Computed values

Fe0.52Ni0.24B0.12Co0.12 glass by r2SCAN (remark: a learned potential made the glass; some cells are partly ordered) -> harmonic heat capacity (500 K) 0.462 J/(g K), harmonic heat capacity (600 K) 0.469 J/(g K)
Fe0.64B0.23Mo0.13 glass by r2SCAN (remark: a learned potential made the glass) -> harmonic heat capacity (500 K) 0.460 J/(g K), harmonic heat capacity (600 K) 0.468 J/(g K)
amorphous Ge0.4S0.33Te0.27 by r²SCAN+rVV10 (remark: a learned potential made the glass) -> harmonic heat capacity (100 K) 0.216 J/(g K), harmonic heat capacity (150 K) 0.263 J/(g K), harmonic heat capacity (200 K) 0.289 J/(g K), harmonic heat capacity (250 K) 0.304 J/(g K), harmonic heat capacity (300 K) 0.313 J/(g K), harmonic heat capacity (400 K) 0.323 J/(g K)
amorphous Sn51Ga30Hf19 oxide by r²SCAN+rVV10 (remark: a learned potential made the glass) -> harmonic heat capacity (500 K) 0.436 J/(g K), harmonic heat capacity (600 K) 0.451 J/(g K)